When SrCo4P3 [P4/mmm, no. 123] (in the SrRh4P3 lattice) is calculated with PBEsol+DMFT, the linear specific heat coefficient γ is 23.816 mJ/(mol K²).

We ran PBEsol+DMFT on TaRu2Si [P4/mmm] and found that its linear specific heat coefficient γ is 6.360 mJ/(mol K²).

When CsTiSe2 [C2/c] (-1% biaxial strain in the (100) plane) is calculated with PBEsol+DMFT, the linear specific heat coefficient γ is 23.828 mJ/(mol K²).

We ran PBEsol+DMFT on CoNiSnSb [Pmma, no. 51] and found that its linear specific heat coefficient γ is 6.088 mJ/(mol K²).

When 1T-VS2 [P-3m1] (-0.5% biaxial strain in the (10-10) plane) is calculated with PBEsol+DMFT, the linear specific heat coefficient γ is 7.359 mJ/(mol K²).

When ZrVS3Se [Pm, no. 6] (+1.5% uniaxial strain parallel to [010]) is calculated with PBEsol+DMFT, the linear specific heat coefficient γ is 33.762 mJ/(mol K²).

We ran PBEsol+DMFT on Hf6VAs2 [P-62m] and found that its linear specific heat coefficient γ is 15.831 mJ/(mol K²).

We ran PBEsol+DMFT on nickel(III) sulfide (Ni2S3) [R-3, no. 148] and found that its linear specific heat coefficient γ is 9.895 mJ/(mol K²).

When Zr6CrSb2 [P-62m, no. 189] (-1% uniaxial strain parallel to [1-100]) is calculated with PBEsol+DMFT, the linear specific heat coefficient γ is 17.631 mJ/(mol K²).

We ran PBEsol+DMFT on ZrW2MoN2 [P4mm, no. 99] and found that its linear specific heat coefficient γ is 10.188 mJ/(mol K²).

When Ni9AuPb2 [P4/mmm, no. 123] is calculated with PBEsol+DMFT, the linear specific heat coefficient γ is 77.56 mJ/(mol K²).

We ran PBEsol+DMFT on CaNbIr2Al [I-4m2, no. 119] and found that its linear specific heat coefficient γ is 9.770 mJ/(mol K²).

We ran PBEsol+DMFT on BaFeSi3 [I4mm] and found that its linear specific heat coefficient γ is 9.115 mJ/(mol K²).

We ran PBEsol+DMFT on RhCo6 [C2/m, no. 12] (under biaxial strain of +0.5% in the (001) plane) and found that its linear specific heat coefficient γ is 100.24 mJ/(mol K²).

When LaRu2GeP [I4mm, no. 107] is calculated with PBEsol+DMFT, the linear specific heat coefficient γ is 4.980 mJ/(mol K²).

We ran PBEsol+DMFT on V5S6 [P-31c, no. 163] and found that its linear specific heat coefficient γ is 28.35 mJ/(mol K²).

We ran PBEsol+DMFT on NbGa [Cmcm, no. 63] and found that its linear specific heat coefficient γ is 1.264 mJ/(mol K²).

When TaWMo2Co12 [P-6m2, no. 187] (under biaxial strain of -1% in the (0001) plane) is calculated with PBEsol+DMFT, the linear specific heat coefficient γ is 77.33 mJ/(mol K²).

We ran PBEsol+DMFT on V3S2 [I4/mmm, no. 139] and found that its linear specific heat coefficient γ is 8.815 mJ/(mol K²).

When VOsPt2 [P4/mmm, no. 123] is calculated with PBEsol+DMFT, the linear specific heat coefficient γ is 13.160 mJ/(mol K²).

We ran PBEsol+DMFT on ZrNb2C2 [R-3m, no. 166] and found that its linear specific heat coefficient γ is 3.470 mJ/(mol K²).

When dinickel boride (Ni2B) [I4/mcm, no. 140] (under 6 GPa pressure) is calculated with PBEsol+DMFT, the linear specific heat coefficient γ is 5.373 mJ/(mol K²).

We ran PBEsol+DMFT on a (100)-oriented slab of Zr2Ni2Sb (film thickness ~10 Å, plane indexed on the ordered lattice, Co replacing the outermost Ni atoms) and found that its linear specific heat coefficient γ is 13.190 mJ/(mol K²).

When PdAu4Ag3 [I4/mmm] is calculated with PBEsol+DMFT, the linear specific heat coefficient γ is 4.840 mJ/(mol K²).

When RhPdIn2 [P4/mmm, no. 123] (ordered, space group P4/mmm, 33% unlike pairs) is calculated with PBEsol+DMFT, the linear specific heat coefficient γ is 5.684 mJ/(mol K²).

When Ba2NiPtSe6 [P-3m1, no. 164] is calculated with PBEsol+DMFT, the linear specific heat coefficient γ is 7.06 mJ/(mol K²).

We ran PBEsol+DMFT on IrMoO5 [Amm2, no. 38] (under 2 GPa pressure) and found that its linear specific heat coefficient γ is 4.487 mJ/(mol K²).

We ran PBEsol+DMFT on CoPdAs [F-43m, no. 216] and found that its linear specific heat coefficient γ is 9.690 mJ/(mol K²).

When Co3Ni [Pm-3m, no. 221] (under 6 GPa pressure) is calculated with PBEsol+DMFT, the linear specific heat coefficient γ is 72.60 mJ/(mol K²).

We ran PBEsol+DMFT on B19 VPt and found that its linear specific heat coefficient γ is 6.238 mJ/(mol K²).

We ran PBEsol+DMFT on TaTiCo4Al2 [P4/mmm, no. 123] and found that its linear specific heat coefficient γ is 43.672 mJ/(mol K²).

When RuIrO4 [Pmn21] (+2.4% biaxial strain in the (001) plane, other dimensions held) is calculated with PBEsol+DMFT, the linear specific heat coefficient γ is 13.488 mJ/(mol K²).